tetragonal SrTiO3, point defect N(O), 4a site at (0, 0, 0.25) / HSE06 (remark: By its imaginary polar vibration the perfect crystal would distort at 0 K, and these numbers are for the undistorted form) / ε(3+/2+) − E_v 1.11 eV / E_c − ε(3+/2+) 2.28 eV
LaZnPO (P4/nmm, No. 129), point defect F(O) / r2SCAN with HSE06 band edges (remark: further charges may be stable) / ε(+/0) − E_v 1.43 eV / E_c − ε(+/0) 0.01 eV
KHfS2F (P21/m, No. 11), point defect V(F) / DD-RSH-CAM (remark: further charges may be stable) / ε(+/0) − E_v 3.62 eV / E_c − ε(+/0) 0.08 eV
ScIn(BO3)2 (R-3, No. 148), point defect Mg(Sc) / HSE06 (remark: further charges may be stable) / ε(0/-) − E_v 0.62 eV / E_c − ε(0/-) 5.35 eV
YGaS3 (Ama2, No. 40), point defect H(i) / DD-RSH-CAM / ε(+/-) − E_v 2.63 eV / E_c − ε(+/-) 0.93 eV
AlF3 (Cmcm), interstitial Cu / r2SCAN with HSE06 band edges / ε(2+/+) − E_v 2.19 eV / E_c − ε(2+/+) 8.06 eV / ε(+/0) − E_v 6.93 eV / E_c − ε(+/0) 3.32 eV / ε(0/-) − E_v 9.18 eV / E_c − ε(0/-) 1.07 eV
Zn3Te2Se (Cc, No. 9), point defect Nd(Zn), 4a site at (0, 0.08, 0) / r2SCAN+rVV10 with HSE06 band edges (remark: further charges may be stable; 4f levels left out) / ε(+/-) − E_v 2.18 eV / E_c − ε(+/-) 0.05 eV
glassy silicon-nitrogen-oxygen (36.4 at.% Si, 18.2 at.% N and 45.5 at.% O), point defect F(O), avg. over sites / r²SCAN (remark: the same calculation in HSE06 failed its lab check in oxides; a learned potential made the glass) / ε(+/0) − E_v 2.25 eV / ε(0/-) − E_v 2.95 eV / ε(+/-) − E_v 2.60 eV
CuAlSnSe4 (I-4), Al on Sn's site / HSE06 / ε(0/-) − E_v 0.07 eV / E_c − ε(0/-) 1.52 eV
monoclinic HfO2 (P21/c, No. 14), nearest-neighbor N(O)–F(O) pair / HSE06 (remark: F_O–N_O(+6) may not be converged) / ε(6+/5+) − E_v 0.33 eV / E_c − ε(6+/5+) 5.36 eV
MgCN2 (P63/mmc), S on N's site / r2SCAN with HSE06 band edges / ε(2-/3-) − E_v 4.92 eV / E_c − ε(2-/3-) 0.05 eV
Pb5Ti5O14 (P1, No. 1), point defect C(O), 1a site at (0.42, 0.78, 0.89) / r2SCAN with HSE06 band edges (remark: further charges may be stable) / ε(0/2-) − E_v 0.57 eV / E_c − ε(0/2-) 0.80 eV